First-principles data

[HSE06 hybrid DFT] rhombohedral KSbO3 in R-3, #148: a-axis lattice thermal conductivity at room temperature (BTE, HSE06) = 8.35 W m-1 K-1, lattice thermal conductivity along the b axis at room temperature from the Boltzmann transport equation with HSE06 = 8.35 W m-1 K-1, component of the lattice thermal conductivity tensor along c at room temperature (DFT-HSE06, BTE) = 2.38 W m-1 K-1, cutoff MFP giving half of the total lattice thermal conductivity at room temperature by the BTE with the HSE06 hybrid functional = 33.5 nm, HSE06-BTE average κ_lat at room temperature with no isotope scattering = 6.39 W m-1 K-1, HSE06-BTE ratio of four-phonon to total scattering for heat-conducting modes at room temperature = 6.9 %
[HSE06 hybrid DFT] cubic CaSc2O4 in Fd-3m, #227: a-axis lattice thermal conductivity at room temperature (BTE, HSE06) = 14.18 W m-1 K-1, lattice thermal conductivity along the b axis at room temperature from the Boltzmann transport equation with HSE06 = 14.18 W m-1 K-1, component of the lattice thermal conductivity tensor along c at room temperature (DFT-HSE06, BTE) = 14.18 W m-1 K-1, cutoff MFP giving half of the total lattice thermal conductivity at room temperature by the BTE with the HSE06 hybrid functional = 65.4 nm, HSE06-BTE average κ_lat at room temperature with no isotope scattering = 14.28 W m-1 K-1, HSE06-BTE ratio of four-phonon to total scattering for heat-conducting modes at room temperature = 3.1 %